| crystal | symmetry | theory | volume of the unit cell (Z = 1) [Å³] |
|---|---|---|---|
| LaYIn2O6 | P3m1 | GGA-PBEsol | 133.5 |